Computed values

r²SCAN predicts that a neutral missing O atom in BiInO2 (space group P63/mmc, #194) (O-rich regime) has an E_f of 3.79 eV.
HSE06 predicts that a neutral Se vacancy in Bi3Te2Se (space group P-3m1) (36-atom cell, from the pure elements) (remark: doubtful: it includes the strain energy of another functional's geometry) has an E_f of 2.09 eV.